DFT results

## NaO$_{9}$Tc$_{3}$ in P$\bar{3}$m1
PBEsol results
total magnetization: 0.00 μB per formula unit